Computed values

r²SCAN gives TmFePd6 (P4/mmm) (remark: 4f moments left out) a largest local moment of 3.60 Bohr magnetons, a volume magnetization μ_0M of 0.41 T, a magnitude of the spin polarization at the Fermi level of 23 % and a ferromagnetic stabilization energy relative to the lowest competing magnetic order of 37 meV per magnetic atom.
PBEsol+DMFT predicts that ScCr2AlO6 (R3) (+1.6% uniaxial strain along [0001]) has a max. long-lived d moment (PM state) of 2.915 Bohr magnetons and a highest instantaneous on-site magnetic moment of the d electrons of 3.059 Bohr magnetons.
r²SCAN predicts that Ca2Ir2Ga3Al (Cm) has an imaginary part of the interband dielectric function at 3 eV of 8.9 and an imaginary part of the interband dielectric function at 5 eV of 4.9.
r2SCAN+U gives Ni5O7 (C2/m) (temperature: 300) (remark: without scattering by spins) a maximum directional κ_L at 300 K from the r2SCAN+U phonon Boltzmann transport equation of 29.99 W/(m·K), an average lattice thermal conductivity of the isotopically pure crystal at 300 K (BTE, r2SCAN+U) of 18.50 W/(m·K), a lattice thermal conductivity along the a axis at 300 K from the Boltzmann transport equation with r2SCAN+U of 12.93 W/(m·K), a lattice contribution to the thermal conductivity along b at 300 K (Peierls–Boltzmann equation, r2SCAN with a Hubbard U correction) of 29.99 W/(m·K) and a κ_L along c at 300 K (r2SCAN+U, phonon BTE) of 10.01 W/(m·K).